First-principles data

Task: estimate the r2SCAN result for GdMgBO4 [Pnma].
Answer: ΔHf -3.14 eV per atom

Q: What does r2SCAN+D3(BJ) give for carbon dioxide-III (2 GPa)?
A: The effective mass of electrons is 0.74 m0.

Task: estimate the r2SCAN+rVV10 result for Sr2NiZn [R3m].
Answer: exfoliation energy 45.2 meV/Å^2, E_exfoliation 176 meV atom⁻¹, density of states D(EF) of the free-standing layer 0.69 per eV per atom, work function of the layer 2.90 eV and monolayer thickness t (top to bottom atomic plane) 3.95 angstrom

Q: What does r2SCAN+U+rVV10 give for Cs2TlCu2Cl6 [C2/m]?
A: The EFG Vzz (Cs) is 0.74 ×10²¹ V/m², the asymmetry parameter of the electric field gradient at Cs is 0.87, the Cs NQCC (absolute value) is 0.062 MHz, the maximum cesium nuclear quadrupole resonance (NQR) frequency is 0.012 MHz, the EFG Vzz (Tl) is 9.80 ×10²¹ V/m² and the asymmetry parameter of the electric field gradient at Tl is 0.11.